Calculated properties

V3Rh2Ir3 (Immm) / DFT-r2SCAN / energy above the convex hull: 58 meV/atom / E_coh: 6.26 eV/atom / density of states at the Fermi energy: 0.76 per eV per atom / γ_bare: 14.40 mJ/(mol K²) / theoretical density: 14.19 g cm⁻³ / ΔHf (incl. SOC): -0.479 eV/atom
Ba2MnZn2As2O2 (I4/mmm) / DFT-r2SCAN / energy above the convex hull: 6 meV/atom / E_coh: 3.96 eV/atom / density of states at the Fermi energy: 0.05 per eV per atom / γ_bare: 1.08 mJ/(mol K²) / theoretical density: 6.13 g cm⁻³
Ni4Pt5 (P1) / DFT-r2SCAN / energy above the convex hull: 55 meV/atom / E_coh: 5.30 eV/atom / density of states at the Fermi energy: 0.76 per eV per atom / γ_bare: 16.20 mJ/(mol K²) / theoretical density: 16.46 g cm⁻³ / ΔHf (incl. SOC): -0.066 eV/atom
CuTa4S8 (F-43m) / DFT-r2SCAN / energy above the convex hull: 56 meV/atom / E_coh: 5.66 eV/atom / density of states at the Fermi energy: 0.51 per eV per atom / γ_bare: 15.6 mJ/(mol K²) / theoretical density: 7.11 g cm⁻³ / ΔHf (incl. SOC): -1.087 eV/atom
Sc5HfIn6 (Immm) / DFT-r2SCAN / energy above the convex hull: 11 meV/atom / E_coh: 3.90 eV/atom / density of states at the Fermi energy: 0.52 per eV per atom / γ_bare: 14.8 mJ/(mol K²) / theoretical density: 6.84 g cm⁻³ / ΔHf (incl. SOC): -0.500 eV/atom
YPuTe2 (R-3m) / r²SCAN+rVV10 / energy above the convex hull: 0.0 meV/atom / E_coh: 4.80 eV/atom / density of states at the Fermi energy: 0.64 per eV per atom / γ_bare: 6.00 mJ/(mol K²) / theoretical density: 8.12 g cm⁻³ / ΔHf (incl. SOC): -1.477 eV/atom
Mg3In4Sn (C2/m) / DFT-r2SCAN / energy above the convex hull: 63 meV/atom / E_coh: 2.33 eV/atom / density of states at the Fermi energy: 0.39 per eV per atom / γ_bare: 7.36 mJ/(mol K²) / theoretical density: 5.68 g cm⁻³ / ΔHf (incl. SOC): -0.078 eV/atom
Lu6Ni2Sn (Immm) / DFT-r2SCAN / energy above the convex hull: 21 meV/atom / E_coh: 4.71 eV/atom / density of states at the Fermi energy: 0.65 per eV per atom / γ_bare: 13.68 mJ/(mol K²) / theoretical density: 10.17 g cm⁻³ / ΔHf (incl. SOC): -0.433 eV/atom
Nb2NiPt9 (P4/mmm) / DFT-r2SCAN / energy above the convex hull: 12 meV/atom / E_coh: 6.24 eV/atom / density of states at the Fermi energy: 0.49 per eV per atom / γ_bare: 13.8 mJ/(mol K²) / theoretical density: 18.14 g cm⁻³ / ΔHf (incl. SOC): -0.501 eV/atom
Mg2RhPt5 (Pbam) / DFT-r2SCAN / energy above the convex hull: 15 meV/atom / E_coh: 5.23 eV/atom / density of states at the Fermi energy: 0.88 per eV per atom / γ_bare: 16.48 mJ/(mol K²) / theoretical density: 15.58 g cm⁻³ / ΔHf (incl. SOC): -0.545 eV/atom
V6IrPt (Pm-3) / DFT-r2SCAN / energy above the convex hull: 4 meV/atom / E_coh: 5.63 eV/atom / density of states at the Fermi energy: 0.99 per eV per atom / γ_bare: 18.64 mJ/(mol K²) / theoretical density: 10.61 g cm⁻³ / ΔHf (incl. SOC): -0.534 eV/atom
Mn2Co3Si (Cmmm) / DFT-r2SCAN / energy above the convex hull: 58 meV/atom / E_coh: 4.55 eV/atom / density of states at the Fermi energy: 0.41 per eV per atom / γ_bare: 5.82 mJ/(mol K²) / theoretical density: 7.81 g cm⁻³